First-principles data

| formula | space group | theory | result |
|---|---|---|---|
| Ta₅Ru₃ | Cmmm | r²SCAN | conventional cell volume (Z = 2) 258.2 Å³ |
| LiScNiGe | F-43m | r2SCAN+rVV10 | cell volume V (16 atoms) 215.4 Å³; volume per atom 13.46 Å³ |
| B2 RhAl | Pm-3m | PET-OMat-S (machine-learned potential) | unit cell volume (2 atoms) 27.01 Å³ |
| Cs2Co2O5 | R-3m | HSE06 | unit cell volume (hexagonal axes) 526.5 Å³; number of atoms in the cell 27; volume per atom 19.50 Å³ |
| IrRh₃In₄ | Im3̄m | HSE06 | unit cell volume 262.7 Å³; number of atoms in the cell 16 |
| BiScO3 | P3m1 | SevenNet-l3i5 (machine-learned potential) | volume of the unit cell 68.29 Å³; number of formula units Z 1 |
| Ru₂Ir₂BeSi₂ | Pnma | GGA-PBEsol | cell volume 342.2 Å³; number of atoms in the cell 28 |
| LaY₃Si₄ | Cm | GGA-PBEsol | volume of the unit cell (32 atoms) 704.8 Å³; volume per atom 22.03 Å³ |
| WMoO4 | P-421m | GGA-PBE | volume of the unit cell 135.8 Å³; number of formula units Z 2; volume per atom 11.32 Å³ |
| HfNiGe₂ | P4/nmm | MACE-MPA-0 (machine-learned potential) | cell volume V (8 atoms) 128.7 Å³; volume per atom 16.09 Å³ |
| La₂Ni₃Ge₅ | Ibam | r²SCAN | unit-cell volume 706.0 Å³; number of formula units Z 4 |
| iridium (Ir) | R3̄m | MEAM (force field) | unit cell volume (hexagonal axes, 9 atoms) 127.5 Å³; volume per atom 14.16 Å³ |